Simulation summary

monoclinic SnPb5SeTe3S2 [Pm]; DFT-r2SCAN; conventional cell volume (Z = 1): 387.6 Å³; volume per atom: 32.30 Å³